DFT results

[r2SCAN+rVV10] I4₁md niobium arsenide (001)/Pnma molybdenum trioxide (100): shortest distance across the interface = 1.86 Å, potential step due to the interface dipole = -2.28 eV